Compound & Space group & Method & Result \\
\hline
tetragonal SnGeP2 & I-42d & r²SCAN-L & conventional cell volume 365.9 Å³; number of atoms in the cell 16 \\
Pr2Pt8B & Amm2 & r²SCAN+rVV10 & cell volume 386.1 Å³; number of formula units Z 2; volume per atom 17.55 Å³ \\
HfPd5In4 & P4/mmm & DFT (r2SCAN) & cell volume V (10 atoms) 177.2 Å³ \\
orthorhombic MgZn2HgSTe3 & Amm2 & DFT (r2SCAN) & unit cell volume (16 atoms) 463.3 Å³ \\
monoclinic Li3GaF6 & C2/c & DFT (r2SCAN) & cell volume 1200 Å³; number of atoms in the cell 120; volume per atom 10.00 Å³ \\
tetragonal CoTeO4 & I41md & r²SCAN+U+rVV10 & conventional cell volume (24 atoms) 265.2 Å³ \\
ScFe4As2 & P42/mnm & DFT-PBEsol & cell volume (Z = 2) 179.1 Å³ \\
rhombohedral TiMo2Si2C5 & R3m & MS2 & cell volume V (hexagonal axes, Z = 3) 353.2 Å³; volume per atom 11.77 Å³ \\
W4Mo & R-3m & DFT-PBEsol & unit cell volume (hexagonal axes) 234.2 Å³; number of atoms in the cell 15 \\
orthorhombic HfTaGa & Ima2 & r²SCAN+D3(BJ)-ATM+SOC & unit cell volume 213.6 Å³; number of atoms in the cell 12 \\
hexagonal Sc2AlN & P63/mmc & r²SCAN+rVV10 & cell volume V 128.2 Å³; number of formula units Z 2 \\
Li2NiO3 & C2/m & r²SCAN+U & unit-cell volume (24 atoms) 188.9 Å³ \\
rhombohedral ZrV2N3 & R32 & MACE-MPA-0 (machine-learned potential) & unit-cell volume (hexagonal axes, 36 atoms) 353.1 Å³ \\
tetragonal NaSbO3 & I41 & DFT (r2SCAN) & unit cell volume 636.0 Å³; number of formula units Z 8 \\
monoclinic Mo4Se3S5 & Cm & r²SCAN+D3(BJ) & volume of the conventional unit cell 452.7 Å³; number of formula units Z 2; volume per atom 18.86 Å³ \\
monoclinic LiNH2O3 & P21/c & optB88-vdW & cell volume V 284.1 Å³; number of atoms in the cell 28 \\